Calculated properties

| Crystal | Method | Remark | Result |
|---|---|---|---|
| Si–Al–O–N glass (29.3 at.% Si, 12.6 at.% Al, 19.2 at.% O and 38.9 at.% N) | r2SCAN+rVV10 | a learned potential made the glass; this method failed its lab check; its conductivities tend to be low | Allen-Feldman thermal conductivity (100 K) 0.501 W/(m K); Allen-Feldman thermal conductivity (150 K) 0.803 W/(m K); Allen-Feldman thermal conductivity (200 K) 1.03 W/(m K); Allen-Feldman thermal conductivity (250 K) 1.21 W/(m K); Allen-Feldman thermal conductivity (400 K) 1.51 W/(m K); Allen-Feldman thermal conductivity (500 K) 1.61 W/(m K) |
| amorphous Sn58Al23In19 oxide | r2SCAN+rVV10 | a learned potential made the glass; this method failed its lab check; its conductivities tend to be low | Allen-Feldman thermal conductivity (100 K) 0.424 W/(m K); Allen-Feldman thermal conductivity (150 K) 0.581 W/(m K); Allen-Feldman thermal conductivity (200 K) 0.695 W/(m K); Allen-Feldman thermal conductivity (250 K) 0.777 W/(m K); Allen-Feldman thermal conductivity (400 K) 0.908 W/(m K); Allen-Feldman thermal conductivity (500 K) 0.948 W/(m K) |
| GeAsSe glass (atomic ratio Ge:As:Se = 38:29:33) | r2SCAN+rVV10 | a learned potential made the glass; this method failed its lab check; its conductivities tend to be low | Allen-Feldman thermal conductivity (600 K) 0.201 W/(m K) |
| Nb₁₁.₄Zr₁₀Y₆.₇Sc₅.₄O₆₆.₆ glass | r2SCAN+rVV10 | a learned potential made the glass; this method failed its lab check; its conductivities tend to be low | Allen-Feldman thermal conductivity (100 K) 0.473 W/(m K); Allen-Feldman thermal conductivity (150 K) 0.664 W/(m K); Allen-Feldman thermal conductivity (200 K) 0.800 W/(m K); Allen-Feldman thermal conductivity (250 K) 0.896 W/(m K); Allen-Feldman thermal conductivity (400 K) 1.05 W/(m K); Allen-Feldman thermal conductivity (500 K) 1.09 W/(m K) |
| In₂₂.₂Al₁₁.₇Zr₅.₁O₆₁ glass | r2SCAN+rVV10 | a learned potential made the glass; this method failed its lab check; its conductivities tend to be low | Allen-Feldman thermal conductivity (100 K) 0.422 W/(m K); Allen-Feldman thermal conductivity (150 K) 0.577 W/(m K); Allen-Feldman thermal conductivity (200 K) 0.689 W/(m K); Allen-Feldman thermal conductivity (250 K) 0.769 W/(m K); Allen-Feldman thermal conductivity (400 K) 0.895 W/(m K); Allen-Feldman thermal conductivity (500 K) 0.934 W/(m K) |
| Si₁₇.₉Al₁₄.₃Ge₃.₆O₆₄.₃ glass | r2SCAN+rVV10 | a learned potential made the glass; this method failed its lab check; its conductivities tend to be low | Allen-Feldman thermal conductivity (100 K) 0.454 W/(m K); Allen-Feldman thermal conductivity (150 K) 0.642 W/(m K); Allen-Feldman thermal conductivity (200 K) 0.774 W/(m K); Allen-Feldman thermal conductivity (250 K) 0.869 W/(m K); Allen-Feldman thermal conductivity (400 K) 1.03 W/(m K); Allen-Feldman thermal conductivity (500 K) 1.09 W/(m K) |
| GeTe glass (atomic ratio Ge:Te = 42:58) | r2SCAN+rVV10 | a learned potential made the glass; this method failed its lab check; its conductivities tend to be low | Allen-Feldman thermal conductivity (600 K) 0.167 W/(m K) |
| SbTe glass (atomic ratio Sb:Te = 58:42) | r2SCAN+rVV10 | a learned potential made the glass; this method failed its lab check; its conductivities tend to be low | Allen-Feldman thermal conductivity (600 K) 0.169 W/(m K) |
| Sn₂₇.₃Ga₄.₅In₂.₈O₆₅.₅ glass | r2SCAN+rVV10 | a learned potential made the glass; this method failed its lab check; its conductivities tend to be low | Allen-Feldman thermal conductivity (100 K) 0.446 W/(m K); Allen-Feldman thermal conductivity (150 K) 0.603 W/(m K); Allen-Feldman thermal conductivity (200 K) 0.714 W/(m K); Allen-Feldman thermal conductivity (250 K) 0.792 W/(m K); Allen-Feldman thermal conductivity (400 K) 0.916 W/(m K); Allen-Feldman thermal conductivity (500 K) 0.954 W/(m K) |
| Si₂₇.₇Zr₅.₇O₆₆.₇ glass | r2SCAN+rVV10 | a learned potential made the glass; this method failed its lab check; its conductivities tend to be low | Allen-Feldman thermal conductivity (600 K) 0.989 W/(m K) |
| Ta₁₄.₈Hf₁₂.₃Si₃.₇O₆₉.₁ glass | r2SCAN+rVV10 | a learned potential made the glass; this method failed its lab check; its conductivities tend to be low | Allen-Feldman thermal conductivity (600 K) 0.790 W/(m K) |
| Al₁₁.₃Ge₂.₅Te₂₁.₅O₆₄.₈ glass | r2SCAN+rVV10 | a learned potential made the glass; this method failed its lab check; its conductivities tend to be low | Allen-Feldman thermal conductivity (600 K) 0.626 W/(m K) |